Q: What does r2SCAN give for azurite (Cu3(CO3)2(OH)2) (temp. 300 K)?
A: The size of cubic forces relative to harmonic forces in per cent for classical thermal motion is 14.

Task: estimate the r2SCAN result for EuGaSnH [P3m1, No. 156].
Answer: unsigned on-site spin magnetic moment (Eu, w/ SOC) 6.70 μ_B and total spin moment (SOC included) 6.98 μB per formula unit

Task: estimate the PBEsol result for Ca2Ta2O7 [P-1, No. 2] (fixed Ca2V2O7 cell).
Answer: calculated Eg 4.10 eV

Q: What does HSE06 give for Ba3U2NpO9 [C2/m]?
A: The calculated Eg is 2.16 eV.

Q: What does HSE06 give for the boron–hydrogen complex (B_{Ge}–H_{i}) in zinc-blende Si0.5Ge0.5 (ordered alloy)?
A: The (2-/0) CTL above the VBM is 0.95 eV and the (2-/0) CTL below the CBM is 0.14 eV.

Q: What does r2SCAN+rVV10 give for C30H22N2O2S4 [P-1, No. 2]?
A: The E above hull is 168 meV per atom, the energy of cohesion is 5.24 eV/atom and the ρ_calc is 1.55 g/cm^3.

Q: What does r2SCAN give for LaMgAg4Zn2 [R-3m, No. 166]?
A: The single-crystal elastic constant C11 is 121 GPa, the single-crystal elastic constant C12 is 60.7 GPa, the single-crystal elastic constant C13 is 50.8 GPa, the single-crystal elastic constant C33 is 89.6 GPa, the single-crystal elastic constant C44 is 18.5 GPa and the single-crystal elastic constant C14 is -14.8 GPa.

Q: What does HSE06 give for Si on Al's site in amorphous Al2O3 (mean over sites) (remark: this method failed its lab check; a learned potential made the glass)?
A: The U_eff (q = 0) is -1.13 eV.